Calculated properties

According to r2SCAN, La2Ir4GeAs3 (P-4m2) has a theoretical band gap with SOC of 0.00 eV.
At the r²SCAN+U level, Th9PuO20 (P-1) shows a theoretical band gap with SOC of 2.15 eV.
At the HSE06 level, a random alloy of Al3BC3 (R-3m) (remark: The cell didn't keep the structure that is given, since its atoms lie 0.30 Å (rms) from their sites, so its values are those of a distorted form) shows a theoretical band gap with SOC of 1.99 eV.
At the r²SCAN+rVV10 level, Ba4AsI2Cl (P2/m) shows a theoretical band gap with SOC of 0.00 eV.
According to HSE06, Y6PtSe3S2 (C2/m) has a theoretical band gap with SOC of 0.00 eV.
At the r2SCAN level, La3Pt8Ag (R3m) shows a theoretical band gap with SOC of 0.00 eV.
According to r2SCAN, Ti2CrPt2CuAl2 (P-4m2) has a theoretical band gap with SOC of 0.00 eV.
At the r2SCAN level, La2SnO2 (I4/mmm) shows a theoretical band gap with SOC of 0.00 eV.